DFT results

antifluorite Rb2Te (Fm-3m) by PET-MAD-S 1.6 (machine-learned potential) → atomic volume 51.6 Å³/atom